DFT results

At the DFT (r2SCAN) level, B6 Cu1 Se2 [Aea2] shows a unit cell volume (72 atoms) of 902.9 Å³.
According to SevenNet-l3i5 (machine-learned potential), beta-ErH2 [Fm-3m] has a unit cell volume (Z = 4) of 135.0 Å³.
According to DFT (r2SCAN), Pb1 S2 Ta1 [P6₃/mmc] has a unit cell volume (Z = 2) of 175.4 Å³.
At the hybrid DFT (HSE06) level, Cd1 Pb3 Se4 [I-42m] shows a unit cell volume (16 atoms) of 595.2 Å³ and a volume per atom of 37.20 Å³.
At the DFT (r2SCAN) level, Ba3 Fe1 N4 Ti1 [Pnna] shows a unit cell volume (Z = 4) of 662.4 Å³.
At the DFT (r2SCAN) level, Al1 In3 N4 [Pm-3m] shows a unit cell volume of 94.07 Å³, a number of formula units Z of 1 and a volume per atom of 11.76 Å³.
According to DFT (PBEsol), In4BP5 [I-4m2] has a unit cell volume of 443.4 Å³, a number of formula units Z of 2 and a volume per atom of 22.17 Å³.
According to DFT (r2SCAN), Cs1 Li1 Na4 [I4/mcm] has a unit cell volume (Z = 4) of 1190 Å³.
At the PET-MAD-S 1.6 (machine-learned potential) level, LaGa6 [P4/mmm] shows a unit cell volume (Z = 1) of 142.6 Å³.
According to DFT (PBEsol), Li3 O4 Ta1 [I-43m] has a unit cell volume (64 atoms) of 591.7 Å³ and a volume per atom of 9.245 Å³.
At the DFT (r2SCAN) level, AuGaZrO4 [P-1] shows a unit cell volume of 542.2 Å³ and a number of formula units Z of 6.
At the PET-MAD-S 1.6 (machine-learned potential) level, Nb2CSi [Pmm2] shows a unit cell volume (Z = 1) of 57.81 Å³ and a volume per atom of 14.45 Å³.